DFT results

Crystal & Symmetry & Method & Result \\
\hline
IrAsS$_{3}$ & Pnma & r2SCAN+rVV10 & conventional cell volume 370.6 Å³; number of atoms in the cell 20 \\
TaGe$_{2}$Sb & P3m1 & r2SCAN+D3(BJ) & unit-cell volume 292.1 Å³; number of atoms in the cell 12; volume per atom 24.34 Å³ \\
Al$_{4}$InAs$_{5}$ & C2 & r2SCAN+rVV10 & unit cell volume 946.4 Å³; number of formula units Z 4 \\
Ir$_{2}$AgTi & P4/mmm & LDA & unit-cell volume 57.56 Å³; number of atoms in the cell 4 \\
SnZrSrBaO$_{6}$ & P4$_{2}$/mmc & MACE-MPA-0 (machine-learned potential) & volume of the unit cell 293.7 Å³; number of atoms in the cell 20 \\
B1 CaTe & - & r2SCAN & conventional cell volume 260.3 Å³; number of formula units Z 4 \\
BaSr4SnS6 & C2/m & PBEsol & volume of the conventional unit cell 651.8 Å³; number of atoms in the cell 24; volume per atom 27.16 Å³ \\
Mo3S4Se2 & Cm & LDA & conventional cell volume 322.5 Å³; number of formula units Z 2 \\
RbCs$_{7}$Te$_{2}$S$_{10}$ & P1 & r2SCAN+rVV10 & cell volume V (20 atoms) 680.2 Å³ \\
CaIn$_{2}$Ge & Fm$\bar{3}$m & HSEsol & conventional cell volume 398.4 Å³; number of atoms in the cell 16 \\
NaAlGa & P4/nmm & SevenNet-l3i5 (machine-learned potential) & unit cell volume (6 atoms) 133.5 Å³ \\
Na$_{2}$GeO$_{3}$ & Cmc2$_{1}$ & r2SCAN & unit cell volume (Z = 4) 329.8 Å³; volume per atom 13.74 Å³ \\
B2 AuZn & Pm-3m & PET-OMat-S (machine-learned potential) & unit cell volume (2 atoms) 32.33 Å³ \\
IrLi$_{2}$Br$_{6}$ & P$\bar{3}$1m & SCAN+rVV10 & unit cell volume (9 atoms) 220.8 Å³ \\
Ta$_{2}$HfC$_{2}$ & Immm & PBEsol & unit cell volume 134.6 Å³; number of formula units Z 2 \\
Ni$_{2}$RuTiGe$_{2}$ & P4mm & r2SCAN & unit cell volume (6 atoms) 80.39 Å³; volume per atom 13.40 Å³ \\
Al$_{2}$MgSiP$_{4}$ & Pmc2$_{1}$ & r2SCAN+rVV10 & unit-cell volume 659.2 Å³; number of atoms in the cell 32 \\
InGaY$_{2}$N$_{4}$ & Cmmm & PBEsol & volume of the unit cell 211.2 Å³; number of formula units Z 2 \\
LaNbCo4 & F-43m & TM & conventional cell volume 330.5 Å³; number of formula units Z 4 \\
UZrO4Cl2 & Amm2 & r2SCAN+rVV10 & unit cell volume (16 atoms) 286.2 Å³ \\
Pd$_{3}$Sc$_{2}$Mg & P4/mmm & r2SCAN & cell volume 103.3 Å³; number of formula units Z 1; volume per atom 17.22 Å³ \\
RuNiP$_{4}$ & P2/m & r2SCAN & unit cell volume 85.74 Å³; number of formula units Z 1 \\
Sr2SiS4 & P21/m & vdW-DF2 & unit cell volume 369.9 Å³; number of formula units Z 2; volume per atom 26.42 Å³ \\
fluorite MgF$_{2}$ & - & PBEsol & volume of the conventional unit cell (Z = 4) 121.1 Å³ \\
Cu$_{2}$SiTe$_{2}$Se & Cmc2$_{1}$ & r2SCAN & cell volume V (Z = 4) 579.6 Å³ \\
TiVSi2C4 & Pm & HSE06 & volume of the unit cell (8 atoms) 89.31 Å³ \\
Ga$_{3}$InSe$_{4}$ & Cm & r2SCAN+D3(BJ) & volume of the unit cell 411.9 Å³; number of formula units Z 2 \\
Ga$_{2}$Co$_{2}$Sr & I4/mmm & SevenNet-0 (machine-learned potential) & conventional cell volume (Z = 2) 179.9 Å³ \\
Ni$_{4}$Sc$_{2}$YSi$_{4}$ & Immm & r2SCAN & unit cell volume (22 atoms) 321.4 Å³; volume per atom 14.61 Å³ \\
Al$_{4}$Sc$_{2}$GaInO$_{12}$ & P$\bar{1}$ & r2SCAN & unit cell volume 208.3 Å³; number of atoms in the cell 20 \\
PdNi$_{3}$ZrHf$_{2}$As$_{4}$ & Pm & r2SCAN & unit cell volume (Z = 1) 182.3 Å³ \\
PtHfSi & Pnma & PET-OMAD-S (machine-learned potential) & volume of the unit cell (Z = 4) 189.4 Å³; volume per atom 15.78 Å³ \\